Simulation summary

Mg$_{9}$Sb$_{2}$AsN$_{3}$ [P4/mmm, #123] / derived from a search for surface states (r²SCAN+rVV10) (remark: may differ on a face or cut of like energy) / fraction of the bulk semilocal band gap retained at the surface: 73 %